Calculated properties

compound & symmetry & functional & Poisson's ratio from the Hill-averaged bulk and shear moduli & longitudinal wave speed cL in a polycrystal [km s⁻¹] & speed of sound (shear waves, polycrystal) [km s⁻¹] & Debye temperature from elastic constants [K] \\
\hline
barium bismuthate (BaBiO3) & No. 221 & HSE06 & 0.275 & 5.162 & 2.873 & 373.8 \\
NaBaCdSb & F-43m & LDA & 0.337 & 2.905 & 1.440 & 154.7 \\